Computed values

GGA-PBEsol gives cubic BaMoSe3 (Pm-3m) a density of states N(E) averaged over approximately EF ± 0.2 eV of 0.704 states/eV per atom and a single-crystal elastic constant C44 of 29.44 GPa.
r²SCAN+U predicts that monoclinic KPuO(AsO4) (C2/c) has a K 3p PDOS per atom integrated over occupied states of 6.0, a band center ε_3p − E_VBM of occupied K states of -12.27 eV, a Pu 6d PDOS per atom integrated over occupied states of 1.3, a band center ε_6d − E_VBM of occupied Pu states of -3.87 eV, a Pu 5f PDOS per atom integrated over occupied states of 4.8 and a band center ε_5f − E_VBM of occupied Pu states of -1.35 eV.
r²SCAN gives Mn2Fe5Al (I4/mmm) a volume of 12.4 A^3/atom.
HSE gives antiperovskite Rb3AuO (Pm-3m) a theoretical band gap of 1.06 eV.
r²SCAN shifted to the HSE06 gap predicts that RaInIO6 (P312) has an ordinary refractive index at 589 nm of 1.82 and a refractive index along the c axis at 589 nm of 1.80.
r²SCAN predicts that YCuZn (Pnma) has an unscreened intraband plasma energy of 3.77 eV, a lowest principal unscreened plasma frequency of 3.17 eV, an energy of the lowest plasmon mode of 12.94 eV, a plasmonic quality factor −ε1/ε2 at 633 nm of 0.79, an absorptance averaged over the solar spectrum in the opaque limit of 33 % and a daylight transmission at 10 nm thickness of 36 %.
r²SCAN predicts that the neutral molybdenum vacancy in wurtzite-derived Zn3MoN4 (Mo-rich) has an energy of formation of 7.19 eV.
r²SCAN + spin-orbit coupling predicts that conduction electrons in orthorhombic MgIn2O4 (Imma) has an absolute Seebeck coefficient S(T = 900 K) at doping level N = 1e+18 cm⁻³ of -459 μV K⁻¹, an absolute Seebeck coefficient S(T = 900 K) at doping level N = 1e+19 cm⁻³ of -265 μV K⁻¹ and an absolute Seebeck coefficient S(T = 900 K) at doping level N = 1e+20 cm⁻³ of -103 μV K⁻¹.
r²SCAN gives monoclinic Zr3BN5 (C2/m) a mass per unit volume of 5.53 g cm⁻³, an energy relative to competing phases of 86 meV atom⁻¹ and a cohesive energy (E_coh) of 6.87 eV atom⁻¹.
r²SCAN + spin-orbit coupling gives La2GeI2 (R-3m) a bandgap (r2SCAN, SOC included) of 0.54 eV.
DD-RSH-CAM with spin-orbit coupling gives zircon-type LaVO4 a theoretical excess of the smallest direct bandgap over the fundamental bandgap at the DD-RSH-CAM level of 0.03 eV.
HSE predicts that nickel incorporated on the tin sublattice in stannite Ag2ZnSnS4 has an E(0/-) - E_VBM of 0.35 eV, an E_CBM - E(0/-) of 0.99 eV, an E(-/2-) - E_VBM of 1.03 eV and an E_CBM - E(-/2-) of 0.32 eV.
r²SCAN+rVV10 gives triclinic C16H38Br2N2O2 (P-1) a N NQCC (absolute value) of 0.097 MHz, a highest nuclear quadrupole resonance frequency of nitrogen of 0.087 MHz, a bromine electric field gradient (Vzz) of -3.96 ×10²¹ V/m², a Br-site field-gradient asymmetry parameter of 0.75, a Br NQCC (absolute value) of 29.5 MHz and a highest nuclear quadrupole resonance frequency of bromine of 16.1 MHz.
r²SCAN+rVV10 gives titanium disilicide (010) (Cmcm)/ScAl3N4 (010) (Cm) [wurtzite (11-20)] a minimum interfacial distance of 1.81 Å.
r²SCAN+rVV10 gives monoclinic Tl2CuPa2S6 (C2/m) a magnitude of ms(Pa) with SOC of 0.35 μ_B and a total spin magnetic moment with spin-orbit coupling of 0.82 μB per formula unit.
r²SCAN+U gives monoclinic KFePO4 (P2_1/c) a magnetic moment of 0.00 μB per atom.
r²SCAN predicts that rhombohedral Sc2MgO (R3m) has a volume-specific absorption cross-section σ_abs/V of a small sphere in H₂O (400–700 nm) of 30 μm²/μm³ and a volume-specific absorption cross-section σ_abs/V of a small sphere in H₂O (700–1350 nm) of 5.8 μm²/μm³.
r²SCAN+U predicts that clinopyroxene SrCoGe2O6 (at T = 300 K) has a grain-interior phonon thermal conductivity parallel to a at 100 nm grain size of 3.4 W m⁻¹ K⁻¹, a κL along b in a single 100 nm grain of 2.9 W m⁻¹ K⁻¹ and a c-axis κph within one 100 nm crystallite of 3.8 W m⁻¹ K⁻¹.
r²SCAN gives hexagonal MgIrP (P-6m2) a volume of 16.7 A^3/atom.
r²SCAN gives tetragonal TiNiCuSi2 (I-4m2) (in the unit cell of ZrNiCuSi2) a lowest optical-branch frequency at the BZ center (negative for an imaginary mode) of 138.6 1/cm.
r²SCAN predicts that orthorhombic Zr2TaRu (Imm2) has an electronic DOS at the Fermi energy of 0.80 per eV per atom.
GGA-PBEsol predicts that rhombohedral ordered AlP0.5Sb0.5 (R-3m) has a R(589 nm) of 47.90 %, a refractive index at 589 nm of 4.259, a k (589 nm) of 2.246, a refractive index at 193 nm of 0.705 and a k (193 nm) of 2.591.
r²SCAN gives monoclinic Ag4ZnF7 (C2/m) a mean net atomic charge of Ag from Bader analysis of 0.89 e, a mean net atomic charge of Zn from Bader analysis of 1.51 e and a mean net atomic charge of F from Bader analysis of -0.73 e.
r²SCAN+rVV10 gives rhombohedral Ti2Se2S (R-3m) a reflectance at 450 nm of 39 %, a reflectance at 550 nm of 39 %, a reflectance at 633 nm of 39 % and a reflectance at 650 nm of 39 %.
r²SCAN+rVV10 predicts that monoclinic C11H18N4S3 (P2_1) has a K0 of 11 GPa.
r²SCAN predicts that tetragonal Y4RuIr3 (P4/mmm) has an ε′(633 nm) of -6.4 and an optical dielectric constant (imaginary part, 633 nm) of 9.8.
r²SCAN predicts that tetragonal CuSn4 (P4/mmm) has a volume of 24.9 A^3/atom.
r²SCAN+rVV10 with HSE06 band edges predicts that monolayer Bi2Te3 on TiTe2 (remark: this method failed a lab check: a barrier's change between two contacts, against spectra) has a ΦBp of 0.713 eV.
GGA-PBEsol predicts that tetragonal WGe2 (I4/mmm) ((110) in-plane biaxial strain of +2.4%) has a volume of 15.5 A^3/atom.
In the lab, Fe3Ge (P63/mmc) shows a saturation moment per atom of 1.65 μB (hexagonal D0_19 (ε), 0 K). GGA-PBEsol gives ε-Fe3Ge a magnetic moment of 1.54 μB per atom.
r²SCAN shifted to the HSE06 gap predicts that tetragonal ZnIn2F4 (I4/mmm) has a static refractive index n(0) of 2.02, a high-frequency dielectric constant ε∞ of 4.06, a refractive index at 589 nm of 2.13, a Δn (long-wavelength limit) of 0.025, a birefringence (λ = 589 nm) of 0.036 and an Abbe number (νd) of 11.
r²SCAN+D3(BJ) predicts that a sheet of HfZrVS6 (R3) (2 layers) has a mean nearest-neighbor separation of 2.437 Å, a vertical height h between the lowest and highest atoms of 8.620 Å and an average interlayer distance d of 5.765 Å.